Simulation summary

Cu3Au-type NiPt₃ by LDA (remark: other calculations of this phase find no net moment) → total magnetic moment per formula unit 0.89 μ_B